Computed values

According to DFT-r2SCAN, BeAlB2 (P3m1) has a total magnetic moment of 0.00 μB per formula unit.
At the r2SCAN+rVV10 level, PdICl (R-3) shows a magnetic moment of 0.00 μB per formula unit.
At the DFT-PBEsol level, Mn2Fe3AlS8 (R-3m) (remark: another spin order may be lower) shows a magnetic moment of 6.94 μB per formula unit.
According to DFT-PBE, Fe2CoAg (Pmmm) (remark: another spin order may be lower) has a total magnetic moment of 7.04 μB per formula unit.